CeAuGe (P63mc) | DFT (r2SCAN) | bulk resistivity times mean free path along the axis where the product is largest: 798 ×10⁻¹⁶ Ω m²
Ga2Ag4Ca (R-3m) | DFT (r2SCAN) | bulk resistivity times mean free path along the axis where the product is largest: 19.8 ×10⁻¹⁶ Ω m²